Hf5Mn4Ag (P4/mmm) by r2SCAN → energy above hull 126 meV/atom, cohesive energy 4.78 eV/atom, states at Fermi level 0.71 per eV per atom, unenhanced Sommerfeld coefficient 16.7 mJ/(mol K²), density 11.65 g/cm³, formation energy with spin-orbit coupling -0.030 eV/atom
InBr3 (C2/m) by r²SCAN+rVV10 → isochoric heat capacity (50 K) 48.4 J/(mol K), isochoric heat capacity (100 K) 78.4 J/(mol K), isochoric heat capacity (200 K) 93.2 J/(mol K), isochoric heat capacity (298 K) 96.8 J/(mol K), isochoric heat capacity (600 K) 99.2 J/(mol K), isochoric heat capacity (1000 K) 99.6 J/(mol K) [experimental value: heat capacity 98.2 J/(mol K) (298 K)]